With r2SCAN with HSE06 band edges, we obtain for a silicon antisite on the zinc site in wurtz-kesterite Ag₂ZnSiS₄ (Δμ at the growth limit of lowest defect ΔHf) (remark: further charges may be stable) an E_form at the VBM (q = +2) of -0.84 eV, an E_form at the VBM (q = +1) of 0.93 eV and an E_form at the VBM (q = 0) of 2.03 eV.
Calculations on nitrogen incorporated on the sulfur sublattice in sodium magnesium sulfide (Na₆MgS₄) [P6₃mc] (growth environment in which the defect forms most readily, lattice site 2b (1/3, 2/3, 0.06)) with r2SCAN with HSE06 band edges yield an E_form at the VBM (q = +2) of 0.73 eV, an E_form at the VBM (q = +1) of 2.03 eV, an E_form at the VBM (q = 0) of 3.07 eV and an E_form at the VBM (q = -1) of 5.36 eV.
With r2SCAN with HSE06 band edges, we obtain for an oxygen antisite on the fluorine site in NaVO₂F₂ [P2₁] (at (0.12, 1.0, 0.89) on Wyckoff site 2a, growth optimized to form this defect) an E_form at the VBM (q = +3) of -1.78 eV, an E_form at the VBM (q = +2) of -1.39 eV, an E_form at the VBM (q = +1) of -0.52 eV, an E_form at the VBM (q = 0) of 1.91 eV and an E_form at the VBM (q = -1) of 3.48 eV.
With r2SCAN with HSE06 band edges, we obtain for sulfur incorporated on the fluorine sublattice in Na₅Pr₄Si₄O₁₆F [I4̄] (Δμ at the growth limit of lowest defect ΔHf) (remark: further charges may be stable) an E_form at the VBM (q = +3) of -2.86 eV, an E_form at the VBM (q = +2) of -1.09 eV, an E_form at the VBM (q = 0) of 2.52 eV and an E_form at the VBM (q = -1) of 4.72 eV.
Calculations on lithium incorporated on the magnesium sublattice in magnesium cadmium sulfide (MgCd₄S₅) [R3m] (Δμ at the growth limit of lowest defect ΔHf) with r2SCAN+rVV10 with HSE06 band edges yield an E_form at the VBM (q = +1) of 0.91 eV, an E_form at the VBM (q = 0) of 1.14 eV and an E_form at the VBM (q = -1) of 1.47 eV.
With r2SCAN with HSE06 band edges, we obtain for antimony incorporated on the germanium sublattice in SnGeO₄ [Cmmm] (Δμ at the growth limit of lowest defect ΔHf) (remark: further charges may be stable) an E_form at the VBM (q = +1) of -2.77 eV.
Calculations on fluorine incorporated on the oxygen sublattice in strontium vanadium oxide (Sr₂V₂O₇) [C2/m] (Wyckoff position 4i (0.37, 0, 0.71), at the chemical potential limit that most favours the defect) with r2SCAN with HSE06 band edges (remark: further charges may be stable) yield an E_form at the VBM (q = +1) of -1.39 eV and an E_form at the VBM (q = 0) of 1.71 eV.
With r2SCAN+rVV10 with HSE06 band edges, we obtain for potassium incorporated on the barium sublattice in barium zinc tin sulfide (BaZnSnS₄) [Fdd2] (at (0, 0, 0.5) on Wyckoff site 8a, growth optimized to form this defect) (remark: further charges may be stable) an E_form at the VBM (q = 0) of 1.29 eV and an E_form at the VBM (q = -1) of 1.89 eV.
Calculations on a germanium vacancy defect in In₂Ge₂O₇ [Fd3̄m] (Δμ at the growth limit of lowest defect ΔHf) with r2SCAN with HSE06 band edges yield an E_form at the VBM (q = +3) of 2.07 eV, an E_form at the VBM (q = 0) of 6.64 eV, an E_form at the VBM (q = -1) of 8.98 eV, an E_form at the VBM (q = -2) of 11.22 eV and an E_form at the VBM (q = -4) of 16.78 eV.
With r2SCAN with HSE06 band edges, we obtain for a hydrogen interstitial in Pr₂MoB₂O₉ [P1̄] (Δμ at the growth limit of lowest defect ΔHf) (remark: further charges may be stable) an E_form at the VBM (q = +1) of -2.23 eV, an E_form at the VBM (q = 0) of 1.70 eV and an E_form at the VBM (q = -1) of 5.58 eV.
With r2SCAN with HSE06 band edges, we obtain for Au on In's site in ZnInGaO4 [R3m] (in the growth that favours it most) an E_form at the VBM (q = +2) of -0.59 eV, an E_form at the VBM (q = +1) of 0.70 eV, an E_form at the VBM (q = 0) of 2.43 eV, an E_form at the VBM (q = -1) of 5.25 eV and an E_form at the VBM (q = -2) of 8.77 eV.
With r2SCAN with HSE06 band edges, we obtain for N on O's site in Y4Zr3O12 [P-1] (site 2i at 0.17 0.43 0.57, in the growth that favours it most) an E_form at the VBM (q = +3) of -3.41 eV, an E_form at the VBM (q = +2) of -1.99 eV, an E_form at the VBM (q = 0) of 2.28 eV and an E_form at the VBM (q = -1) of 4.32 eV.
Calculations on a carbon vacancy defect in C₆H₃Cl₂OTl [P2₁/c] (4e site (0.46, 0.19, 0.6), in equilibrium with the decomposition products of the host) with r2SCAN+rVV10 with HSE06 band edges (remark: further charges may be stable) yield an E_form at the VBM (q = +2) of 1.22 eV, an E_form at the VBM (q = +1) of 0.36 eV and an E_form at the VBM (q = 0) of 0.80 eV.
With r2SCAN with HSE06 band edges, we obtain for N on O's site in Y3InO6 [R-3] (site 18f at 0.03 0.21 0.4, in the growth that favours it most) an E_form at the VBM (q = +2) of 0.60 eV, an E_form at the VBM (q = +1) of 2.13 eV, an E_form at the VBM (q = 0) of 3.37 eV and an E_form at the VBM (q = -1) of 5.65 eV.
With r2SCAN+rVV10 with HSE06 band edges, we obtain for a gallium vacancy defect in hexagonal GaTe (Δμ at the growth limit of lowest defect ΔHf) (remark: further charges may be stable) an E_form at the VBM (q = +1) of 2.23 eV, an E_form at the VBM (q = 0) of 1.58 eV, an E_form at the VBM (q = -1) of 1.62 eV, an E_form at the VBM (q = -2) of 2.54 eV and an E_form at the VBM (q = -3) of 3.62 eV.
Calculations on Hg vacancy in HgCdS2 [Pna21] (in the growth that favours it most) with r2SCAN+rVV10 with HSE06 band edges (remark: further charges may be stable) yield an E_form at the VBM (q = +4) of 0.98 eV, an E_form at the VBM (q = +3) of 0.95 eV, an E_form at the VBM (q = +2) of 0.81 eV, an E_form at the VBM (q = 0) of 2.05 eV and an E_form at the VBM (q = -2) of 3.33 eV.
Calculations on beryllium incorporated on the carbon sublattice in 4H-SiC [P6₃mc] (at (0, 0, 0.19) on Wyckoff site 2a, growth optimized to form this defect) with r2SCAN with HSE06 band edges (remark: further charges may be stable) yield an E_form at the VBM (q = +4) of 1.39 eV, an E_form at the VBM (q = +3) of 2.15 eV, an E_form at the VBM (q = +2) of 3.14 eV, an E_form at the VBM (q = +1) of 4.29 eV, an E_form at the VBM (q = 0) of 5.36 eV and an E_form at the VBM (q = -1) of 7.18 eV.
Calculations on a hydrogen interstitial in Nb₂P₄O₁₅ [P2₁] (Δμ at the growth limit of lowest defect ΔHf) with r2SCAN with HSE06 band edges yield an E_form at the VBM (q = +1) of -3.38 eV, an E_form at the VBM (q = 0) of 0.97 eV and an E_form at the VBM (q = -1) of 6.40 eV.